Calculated properties

r2SCAN+rVV10 gives R-3c Al2O3 (0001) on a R3m MoS2 (0001) substrate a work of separation of 0.43 J m⁻², a shortest distance across the interface of 2.78 Å and an interface dipole potential of 0.66 eV.
r2SCAN+rVV10 predicts that Fd-3m LaRu2 (100) on an I4/mcm TiSb2 (101) substrate, coincidence cell 2 has a work of separation of 3.00 J m⁻², a shortest distance across the interface of 2.41 Å and a work function of LaRu2 minus that of TiSb2 of -0.625 eV.
r2SCAN+rVV10 predicts that Fm-3m Ar (100) on a Pbca HfO2 (010) substrate has a work of separation of 0.193 J m⁻², a shortest distance across the interface of 3.19 Å and an interface dipole potential of -0.614 eV.
r2SCAN+rVV10 gives P42/mnm MgF2 (100) on an I-4 InPS4 (100) substrate, coincidence cell 2 a work of separation of 0.299 J m⁻², a shortest distance across the interface of 2.26 Å and an interface dipole potential of 0.297 eV.
r2SCAN+rVV10 predicts that Cmc21 WP2 (111) on an Imm2 Cu2GeTe3 (010) substrate has a work of separation of 1.15 J m⁻², a shortest distance across the interface of 2.21 Å and a work function of WP2 minus that of Cu2GeTe3 of 0.03 eV.
r2SCAN+rVV10 predicts that a NiAl (110)/BP (110) stack (remark: this method failed its lab check) has a work of separation of 2.09 J m⁻², an adhesion energy Wad (capped at twice the metal's surface energy) of 2.09 J m⁻² and a contact angle of 87 °.
r2SCAN+rVV10 gives Pnnm RuAs2 (001) on a P42/nmc HfO2 (101) substrate a work of separation of 1.03 J m⁻², a shortest distance across the interface of 1.91 Å and an interface dipole potential of 0.73 eV.
r2SCAN+rVV10 predicts that P63/mmc MoTe2(0001) on C2/c Nb2O5(001) has a work of separation of 0.256 J m⁻², a shortest distance across the interface of 3.11 Å and an interface dipole potential of -0.335 eV.
r2SCAN+rVV10 predicts that P4/mmm FeNi (100) on an I-42d AgInSe2 (110) substrate (remark: this method failed a lab check: work of separation) has a work of separation of 2.15 J m⁻².
r2SCAN+rVV10 predicts that Im-3m Li (111) on a Fm-3m Co (111) substrate, coincidence cell 2 has a work of separation of 2.18 J m⁻², a shortest distance across the interface of 2.50 Å and a work function of Li minus that of Co of -2.28 eV.
r2SCAN+rVV10 predicts that I4/mmm Y2BiO2(103) on Cmcm BaPd(010) has a work of separation of 0.896 J m⁻², a shortest distance across the interface of 2.58 Å and a work function of Y2BiO2 minus that of BaPd of 1.86 eV.
r2SCAN+rVV10 predicts that Fm-3m Cu (100) on a P-3m1 PtS2 (0001) substrate (remark: this method failed a lab check: work of separation) has a work of separation of 1.40 J m⁻².
r2SCAN+rVV10 predicts that P21/c Pd7Se2 (100) on a P63/mmc Li3P (0001) substrate (remark: this method failed a lab check: work of separation) has a work of separation of 1.57 J m⁻².
r2SCAN+rVV10 predicts that I4/mmm Pr2O2Te (102) on a P-3m1 AgScSe2 (10-14) substrate has a work of separation of 1.38 J m⁻², a shortest distance across the interface of 1.99 Å and an interface dipole potential of -1.41 eV.
r2SCAN+rVV10 predicts that P31c Si3N4 (10-10) on a Fm-3m KF (100) substrate has a work of separation of 1.49 J m⁻², a shortest distance across the interface of 1.63 Å and an interface dipole potential of 1.82 eV.
r2SCAN+rVV10 predicts that C2/m HgCdO2(100) on F-43m BeS(110) has a work of separation of 0.96 J m⁻², a shortest distance across the interface of 1.59 Å and an interface dipole potential of -0.87 eV.
r2SCAN+rVV10 predicts that I4/mmm Ba3In2O6 (001) on a P63/mmc LaSeF (10-14) substrate, coincidence cell 2 has a work of separation of 0.992 J m⁻², a shortest distance across the interface of 2.29 Å and an interface dipole potential of -1.61 eV.
r2SCAN+rVV10 gives I4/mmm WSi2(101) on P21/c As2S3(010) (remark: this method failed a lab check: work of separation) a work of separation of 1.09 J m⁻².
r2SCAN+rVV10 predicts that P-6m2 WC (11-20) on a C2/c Pd5B2 (100) substrate has a work of separation of 4.45 J m⁻² and a shortest distance across the interface of 2.00 Å.
r2SCAN+rVV10 predicts that P63mc BeO(11-20) on P41212 TeO2(101) has a work of separation of 0.743 J m⁻², a shortest distance across the interface of 1.65 Å and an interface dipole potential of 1.24 eV.
r2SCAN+rVV10 gives R-3m NaLuS2 (0001) on a P63/mmc BN (0001) substrate a work of separation of 0.295 J m⁻², a shortest distance across the interface of 2.69 Å and an interface dipole potential of -0.0766 eV.
r2SCAN+rVV10 gives I-42d AgAlSe2 (110) on a Pnma LaAsTe (001) substrate a work of separation of 0.80 J m⁻², a shortest distance across the interface of 2.64 Å and an interface dipole potential of 1.03 eV.
r2SCAN+rVV10 gives Pm-3m LaAlO3 (110) on a P-3m1 Ag2BaS2 (0001) substrate a work of separation of 0.740 J m⁻², a shortest distance across the interface of 2.26 Å and an interface dipole potential of -0.0807 eV.
r2SCAN+rVV10 predicts that P21/m ZrS3 (001) on an I41/amd TiO2 (101) substrate has a work of separation of 0.28 J m⁻², a shortest distance across the interface of 3.05 Å and an interface dipole potential of -0.39 eV.
r2SCAN+rVV10 predicts that F-43m CdS (110) on a Fd-3m ZnRh2O4 (110) substrate has a work of separation of 2.04 J m⁻², a shortest distance across the interface of 2.18 Å and an interface dipole potential of -0.23 eV.
r2SCAN+rVV10 gives I4/mmm Sr4As2O(001) on P63/mmc MoSe2(0001) a work of separation of 0.493 J m⁻², a shortest distance across the interface of 3.15 Å and an interface dipole potential of -0.914 eV.
r2SCAN+rVV10 gives Fm-3m Cu (111) on an Imma Ca3GeO (121) substrate (remark: this method failed a lab check: work of separation) a work of separation of 1.30 J m⁻².
r2SCAN+rVV10 gives P212121 BaGeO3 (001) on a P42/mnm MgF2 (101) substrate a work of separation of 0.969 J m⁻², a shortest distance across the interface of 2.08 Å and an interface dipole potential of -1.85 eV.
r2SCAN+rVV10 predicts that C2/c Nb2O5 (100) on a P-31m BaSb2O6 (10-11) substrate has a work of separation of 1.13 J m⁻², a shortest distance across the interface of 1.97 Å and an interface dipole potential of 0.647 eV.
r2SCAN+rVV10 predicts that Pnma Ru4Si3 (001) on a Fm-3m Ir (110) substrate has a work of separation of 6.08 J m⁻², a shortest distance across the interface of 2.47 Å and a work function of Ru4Si3 minus that of Ir of -0.36 eV.
r2SCAN+rVV10 predicts that Fm-3m LuS (100) on a P63/mcm Zr5Si3 (10-10) substrate has a work of separation of 2.38 J m⁻², a shortest distance across the interface of 2.58 Å and a work function of LuS minus that of Zr5Si3 of -1.24 eV.
r2SCAN+rVV10 predicts that R-3m RbLaSe2 (10-14) on a Pmc21 AlInN2 (100) [wurtzite (11-20)] substrate has a work of separation of 0.90 J m⁻², a shortest distance across the interface of 2.45 Å and an interface dipole potential of -0.56 eV.